DFT results

At the r2SCAN+D3(BJ) level, ZrVS2Se2 (P2/m) shows a cell volume V of 128.7 Å³, a number of atoms in the cell of 6 and a volume per atom of 21.44 Å³.
According to r2SCAN, ScSe2 (C2/m) has a cell volume V of 293.6 Å³ and a number of formula units Z of 4.
According to LDA, Sn2Pb3Si3 (Pm) has a cell volume V (Z = 1) of 230.9 Å³.
According to SevenNet-0+D3(BJ) (machine-learned potential), Hf2SnGeO8 (Immm) has a cell volume V (24 atoms) of 281.8 Å³ and a volume per atom of 11.74 Å³.
According to vdW-DF3-opt2, V2GeC (P63/mmc) has a cell volume V (Z = 2) of 93.76 Å³.
According to PET-MAD-S 1.6 (machine-learned potential), CdHg5S2Se4 (P1) has a cell volume V (12 atoms) of 340.5 Å³.
At the r2SCAN level, Li2PdF6 (P42/mnm) shows a cell volume V (18 atoms) of 191.9 Å³.
At the PBE level, Pt (Fm-3m) shows a cell volume V of 62.46 Å³ and a number of atoms in the cell of 4.
At the r2SCAN level, Ta8Cr (I4/mmm) shows a cell volume V (18 atoms) of 312.0 Å³.
At the r2SCAN+rVV10 level, NiTlTe (C2/m) shows a cell volume V of 289.0 Å³ and a number of formula units Z of 4.
According to LDA, AgCu5P (P4/mmm) has a cell volume V (Z = 1) of 87.47 Å³.
According to PBEsol, Nb4AsP3 (C2) has a cell volume V of 254.9 Å³, a number of atoms in the cell of 16 and a volume per atom of 15.93 Å³.